We ran WC on InPd (space group P6$_{3}$/mmc) and found that its frequency of the lowest Γ-point optical mode (negative values denote imaginary frequencies) is 125.8 cm^-1.
When CrVWO6 (space group P-31c) is calculated with r2SCAN + SOC, the spin magnetization μ₀M is 0.62 T.
When the (110) face of quadruple perovskite Ru$_{4}$Cu$_{3}$SrO$_{12}$ (top layer a half layer of O, then 2 O and O and, on the other side, top layer a half layer of O, then Cu$_{2}$Ru$_{2}$O$_{2}$) is calculated with DFT (r2SCAN), the average surface formation energy is 1.60 J m⁻² and the mean surface stress (f$_{xx}$ + f$_{yy}$)/2 (tension positive) is 1.2 N/m.
We ran DFT (r2SCAN) on Au$_{17}$Sr$_{2}$ (space group R$\bar{3}$m) and found that its lightness in the CIE L*a*b* color space is 82, its a* (CIELAB colour) is 8, its b* value is 15 and its chroma C* is 17.
When HfCo2Ag (space group P4/mmm) is calculated with BEEF-vdW (remark: without LO-TO splitting), the maximum zone-center phonon frequency (no LO-TO splitting) is 234 cm^-1.
We ran r2SCAN+U on MoGaO$_{4}$ (space group I4$_{1}$md) (remark: without scattering by spins) and found that its r2SCAN+U phonon thermal conductivity in the a direction at 300 K from Boltzmann transport theory is 12.10 W/mK, its κ$_{lat}$,b (300 K, BTE, r²SCAN+U) is 12.10 W/mK, its r²SCAN+U Boltzmann transport lattice thermal conductivity κ$_{lat}$ along [001] at 300 K is 12.30 W/mK, its r2SCAN+U Boltzmann-transport lattice thermal conductivity κ$_{l}$ along the highest-κ direction at 300 K is 12.30 W/mK and its orientation-averaged κ$_{ph}$ at 300 K with all elements monoisotopic (Boltzmann transport, r2SCAN with a Hubbard U correction) is 12.33 W/mK.
We ran r2SCAN + SOC on Pt$_{4}$Ni$_{3}$Si (space group I4/mmm) and found that its spin magnetization μ₀M is 0.34 T.
When tetrafluoromethane phase II is calculated with hybrid DFT (HSE06), the computed direct band gap is 11.87 eV.
We ran DFT (r2SCAN) on WTa$_{4}$GeB$_{2}$ (space group I4/mcm) and found that its worst-axis resistivity scaling figure of merit ρ$_{0}$ × λ is 24.6 ×10⁻¹⁶ Ω m².
We ran r2SCAN+U on KFeCr$_{2}$O$_{9}$ (space group P2$_{1}$/m) and found that its μ_Fe is 3.91 μB.
When amorphous 79.5SiO$_{2}$·20.5La$_{2}$O$_{3}$ is calculated with DFT (r2SCAN) (remark: a learned potential made the glass), the low-frequency dielectric constant is 9.753.
We ran hybrid DFT (HSE06) on Pb$_{3}$As$_{2}$Te$_{2}$S$_{4}$ (space group R$\bar{3}$m) and found that its computed direct band gap is 0.61 eV, its computed E$_{g}$ (with SOC) is 0.42 eV and its computed minimum vertical band gap in the presence of SOC is 0.42 eV.
When NaBa2AcSe4 (space group P2/m) is calculated with r2SCAN+rVV10, the heat of formation is -2.17 eV atom⁻¹.
When Ta$_{2}$Ti$_{4}$Si$_{3}$C$_{3}$ (space group C2/c) is calculated with DFT (r2SCAN), the lightness in the CIE L*a*b* color space is 74, the a* (CIELAB colour) is 1, the b* value is 1 and the chroma C* is 1.
When Li3LuO3 (space group R-3) is calculated with hybrid DFT (HSE06), the computed direct band gap is 6.29 eV, the computed E$_{g}$ (with SOC) is 6.26 eV, the D$_{calc}$ is 5.51 g/cc and the formation energy ΔE$_{cp}$ relative to the most competing phases is 39 meV/atom.
We ran r2SCAN+rVV10 on CuK$_{2}$Cs$_{3}$P$_{2}$ (space group R$\bar{3}$m) and found that its Cu quadrupolar coupling constant C$_{Q}$ (absolute value) is 61.4 MHz, its highest Cu NQR frequency is 30.7 MHz, its electric field gradient V$_{zz}$ at P is -0.66 ×10²¹ V/m² and its EFG asymmetry parameter η at the P site is 0.00.
When AuLiO$_{2}$ (space group I4$_{1}$22) is calculated with DFT (r2SCAN), the heat of formation is -1.01 eV atom⁻¹.
When the (001) surface of BaZrO3 (space group Imma) (ending in half a plane of O over BaZrO) is calculated with DFT (r2SCAN), the surface energy is 1.37 J m⁻².
We ran DFT (r2SCAN) on Nb$_{2}$YN$_{4}$ (space group Cmcm) and found that its mean atomic volume is 11.7 Å^3/atom.
When ZnIrNi$_{2}$Sc$_{4}$ (space group R$\bar{3}$m) is calculated with DFT (r2SCAN), the mean atomic volume is 16.6 Å^3/atom.
We ran r2SCAN+rVV10 on amorphous 78ZnO·22Ga$_{2}$O$_{3}$ (remark: a learned potential made the glass; this method failed its lab check; its conductivities tend to be low) and found that its κ$_{AF}$ at 600 K is 0.901 W/mK.
When 1L-PtSeTe/1L-tungsten diselenide is calculated with r2SCAN+rVV10, the interface binding energy is 15.8 meV Å⁻², the interfacial distance is 3.68 Å and the interface dipole is -0.0117 eV.
We ran r2SCAN+D3(BJ)-ATM on C$_{10}$H$_{12}$As$_{2}$O$_{4}$ (space group P$\bar{1}$) and found that its electron effective mass m* is 1.71 m0.
We ran r2SCAN + SOC on electron carriers in Pb$_{2}$B$_{2}$O$_{5}$ (space group P1) and found that its Seebeck coefficient (1e+18 cm⁻³ doping, 900 K) is -683 μV/K, its Seebeck coefficient (1e+19 cm⁻³ doping, 900 K) is -485 μV/K, its Seebeck coefficient (1e+20 cm⁻³ doping, 900 K) is -288 μV/K and its Seebeck coefficient (1e+21 cm⁻³ doping, 900 K) is -100 μV/K.